DFT results

With derived from HSE06, and from the study of self-trapping (r2SCAN+rVV10, with the carrier's self-interaction removed), with any spin-orbit correction, we obtain for monoclinic NaAgAl2(CO3)2(OH)4 (space group C2/m) a computed conduction band minimum relative to the small hole polaron level, with any spin-orbit correction to Eg of 2.95 eV.
Calculations on BaZnO2 (space group P3121) with derived from HSE06, and from the study of self-trapping (r2SCAN+rVV10, with the carrier's self-interaction removed), with any spin-orbit correction yield a computed conduction band minimum relative to the small hole polaron level, with any spin-orbit correction to Eg of 3.19 eV.